First-principles data

According to r2SCAN, BaBiF7 in Pa-3 has a V_zz(Bi) of -7.02 ×10²¹ V/m², a Bi-site field-gradient asymmetry parameter of 0.00, a Bi NQCC (absolute value) of 71.6 MHz and a highest pure quadrupole resonance frequency of bismuth of 11.9 MHz.

At the r2SCAN+rVV10 level, YbZn2Sb2 in P-3m1 shows a V_zz(Zn) of 0.35 ×10²¹ V/m², a Zn-site field-gradient asymmetry parameter of 0.00, a Zn NQCC (absolute value) of 1.04 MHz, a highest pure quadrupole resonance frequency of zinc of 0.311 MHz, a V_zz(Sb) of -4.32 ×10²¹ V/m² and a Sb-site field-gradient asymmetry parameter of 0.00.

According to r2SCAN+rVV10, monoclinic C6H5FN2O in P21/c, monoclinic has a V_zz(O) of 19.4 ×10²¹ V/m², an O-site field-gradient asymmetry parameter of 0.57, an O NQCC (absolute value) of 12.0 MHz, a highest pure quadrupole resonance frequency of oxygen of 3.41 MHz, a V_zz(F) of 26.5 ×10²¹ V/m² and a F-site field-gradient asymmetry parameter of 0.20.

According to r2SCAN, orthorhombic Nb-V-W compound NbVW in Cmme, orthorhombic has a V_zz(Nb) of -5.41 ×10²¹ V/m², a Nb-site field-gradient asymmetry parameter of 0.93, a Nb NQCC (absolute value) of 41.9 MHz, a highest pure quadrupole resonance frequency of niobium of 6.46 MHz, a V_zz(V) of 0.41 ×10²¹ V/m² and a V-site field-gradient asymmetry parameter of 0.30.

At the r2SCAN+U level, Bi6CoO8(SO4)2 in C2 shows a V_zz(Co) of 9.34 ×10²¹ V/m², a Co-site field-gradient asymmetry parameter of 0.26, a Co NQCC (absolute value) of 94.8 MHz, a highest pure quadrupole resonance frequency of cobalt of 20.2 MHz, a V_zz(S) of -2.19 ×10²¹ V/m² and a S-site field-gradient asymmetry parameter of 0.88.

At the r2SCAN level, orthorhombic Ba-La-Ag-Al compound BaLaAg5Al5 in Pmmm, orthorhombic shows a V_zz(Ba) of 5.77 ×10²¹ V/m², a Ba-site field-gradient asymmetry parameter of 0.59, a Ba NQCC (absolute value) of 32.9 MHz, a highest pure quadrupole resonance frequency of barium of 17.4 MHz, a V_zz(La) of -3.57 ×10²¹ V/m² and a La-site field-gradient asymmetry parameter of 0.69.

At the r2SCAN level, orthorhombic Ag5S4Sb in Cmc21, orthorhombic shows a V_zz(Sb) of -25.6 ×10²¹ V/m², a Sb-site field-gradient asymmetry parameter of 0.11, a Sb NQCC (absolute value) of 337 MHz and a highest pure quadrupole resonance frequency of antimony of 101 MHz.

According to r2SCAN, orthorhombic K-Hg compound KHg6 in Pnma, orthorhombic has a V_zz(K) of 0.62 ×10²¹ V/m², a K-site field-gradient asymmetry parameter of 0.28, a K NQCC (absolute value) of 0.900 MHz and a highest pure quadrupole resonance frequency of potassium of 0.456 MHz.

According to r2SCAN, Ba2AgAu in Amm2 has a V_zz(Ag) of 5.27 ×10²¹ V/m² and an Ag-site field-gradient asymmetry parameter of 0.67.

According to r2SCAN, orthorhombic Ti-Ir-Pt compound Ti2Ir3Pt3 in Pmmm, orthorhombic has a V_zz(Ti) of 0.68 ×10²¹ V/m², a Ti-site field-gradient asymmetry parameter of 0.91, a Ti NQCC (absolute value) of 4.04 MHz and a highest pure quadrupole resonance frequency of titanium of 0.789 MHz.

According to r2SCAN, tetragonal Sc-Hf-Co compound ScHfCo2 in P4/mmm, tetragonal has a V_zz(Sc) of 0.62 ×10²¹ V/m², a Sc-site field-gradient asymmetry parameter of 0.00, a Sc NQCC (absolute value) of 3.30 MHz, a highest pure quadrupole resonance frequency of scandium of 0.707 MHz, a V_zz(Hf) of -3.47 ×10²¹ V/m² and a Hf-site field-gradient asymmetry parameter of 0.00.

At the r2SCAN+rVV10 level, monoclinic Tl3YNp2Se6 (thallium yttrium neptunium selenide) in C2/m, monoclinic shows a V_zz(Y) of 0.88 ×10²¹ V/m² and an Y-site field-gradient asymmetry parameter of 0.35.

At the r2SCAN+rVV10 level, rhombohedral CaPaCl6 (calcium protactinium chloride) in R-3, rhombohedral shows a V_zz(Ca) of -0.079 ×10²¹ V/m², a Ca-site field-gradient asymmetry parameter of 0.00, a Ca NQCC (absolute value) of 0.078 MHz, a highest pure quadrupole resonance frequency of calcium of 0.017 MHz, a V_zz(Cl) of 4.97 ×10²¹ V/m² and a Cl-site field-gradient asymmetry parameter of 0.35.

According to r2SCAN, tetragonal Sc-Pd-Al compound ScPd2Al in P4/mmm, tetragonal has a V_zz(Sc) of 0.06 ×10²¹ V/m², a Sc-site field-gradient asymmetry parameter of 0.00, a Sc NQCC (absolute value) of 0.345 MHz, a highest pure quadrupole resonance frequency of scandium of 0.074 MHz, a V_zz(Pd) of -2.40 ×10²¹ V/m² and a Pd-site field-gradient asymmetry parameter of 0.00.

At the r2SCAN+rVV10 level, Ba3Zn2Sb4 in C2/m shows a V_zz(Zn) of -0.98 ×10²¹ V/m², a Zn-site field-gradient asymmetry parameter of 1, a Zn NQCC (absolute value) of 2.88 MHz and a highest pure quadrupole resonance frequency of zinc of 0.762 MHz.

According to r2SCAN, tetragonal Ni-Ir-Zn compound Ni6IrZn in P4/mmm, tetragonal has a V_zz(Zn) of 0.49 ×10²¹ V/m², a Zn-site field-gradient asymmetry parameter of 0.00, a Zn NQCC (absolute value) of 1.45 MHz and a highest pure quadrupole resonance frequency of zinc of 0.434 MHz.

According to r2SCAN, Hf2S3 in R-3 has a V_zz(S) of -1.94 ×10²¹ V/m², a S-site field-gradient asymmetry parameter of 0.53, a S NQCC (absolute value) of 3.26 MHz and a highest pure quadrupole resonance frequency of sulfur of 1.70 MHz.

At the r2SCAN+U level, orthorhombic BaGdFe2O5 (barium gadolinium iron oxide) in Pmma, orthorhombic shows a V_zz(Ba) of 6.99 ×10²¹ V/m², a Ba-site field-gradient asymmetry parameter of 0.21, a Ba NQCC (absolute value) of 39.9 MHz, a highest pure quadrupole resonance frequency of barium of 20.1 MHz, a V_zz(Gd) of 3.91 ×10²¹ V/m² and a Gd-site field-gradient asymmetry parameter of 0.46.

According to r2SCAN, orthorhombic Ca2MnAlS5 (calcium manganese aluminum sulfide) in Cmc21, orthorhombic has a V_zz(Mn) of -3.51 ×10²¹ V/m², a Mn-site field-gradient asymmetry parameter of 0.77, a Mn NQCC (absolute value) of 28.0 MHz, a highest pure quadrupole resonance frequency of manganese of 7.70 MHz, a V_zz(Al) of -1.44 ×10²¹ V/m² and an Al-site field-gradient asymmetry parameter of 0.81.

At the r2SCAN level, orthorhombic La-Mg-Ni compound LaMg7Ni5 in Imm2, orthorhombic shows a V_zz(La) of -1.17 ×10²¹ V/m², a La-site field-gradient asymmetry parameter of 0.33, a La NQCC (absolute value) of 5.82 MHz and a highest pure quadrupole resonance frequency of lanthanum of 1.23 MHz.

At the r2SCAN level, orthorhombic SrNb2O4 (strontium niobium oxide) in Pbcm, orthorhombic shows a V_zz(Sr) of -14.4 ×10²¹ V/m², a Sr-site field-gradient asymmetry parameter of 0.43, a Sr NQCC (absolute value) of 106 MHz and a highest pure quadrupole resonance frequency of strontium of 17.4 MHz.

At the r2SCAN level, monoclinic Sc-Zr-In compound Sc2Zr4In3 in C2/m, monoclinic shows a V_zz(Sc) of -3.08 ×10²¹ V/m², a Sc-site field-gradient asymmetry parameter of 0.18, a Sc NQCC (absolute value) of 16.4 MHz and a highest pure quadrupole resonance frequency of scandium of 3.50 MHz.

At the r2SCAN+rVV10 level, monoclinic Br3FI4Tl8 in C2/m, monoclinic shows a V_zz(F) of -1.73 ×10²¹ V/m² and a F-site field-gradient asymmetry parameter of 0.14.

At the r2SCAN level, tetragonal CuF2Sr2Te2 in P-4m2, tetragonal shows a V_zz(Sr) of 1.90 ×10²¹ V/m², a Sr-site field-gradient asymmetry parameter of 0.99, a Sr NQCC (absolute value) of 14.0 MHz, a highest pure quadrupole resonance frequency of strontium of 2.13 MHz, a V_zz(Cu) of 2.50 ×10²¹ V/m² and a Cu-site field-gradient asymmetry parameter of 0.00.